1. MoTi2ZrSi8 in C222: PBE conventional cell volume (Z = 2) 350.8 Å³, volume per atom 14.62 Å³
2. Mo4W2Ta2Ti in C2/m: r²SCAN+SOC unit cell volume (18 atoms) 290.8 Å³
3. AgP2HS6 in C2/c: r²SCAN volume of the unit cell (40 atoms) 844.4 Å³
4. NiFeZr4 in I422: vdW-DF3-opt2 unit cell volume (Z = 2) 216.6 Å³
5. MgRh6As4 in P-6m2: r²SCAN volume of the unit cell (Z = 1) 166.8 Å³
6. Co2NdBa in R3m: r²SCAN cell volume (hexagonal axes, Z = 3) 343.4 Å³, volume per atom 28.62 Å³
7. beryllium dihydride in I-42d: optPBE-vdW unit cell volume 100.5 Å³, number of atoms in the cell 12
8. Au3K3Sb2 in R-3m: MACE-MPA-0 (machine-learned potential) unit-cell volume (hexagonal axes, Z = 3) 767.7 Å³, volume per atom 31.99 Å³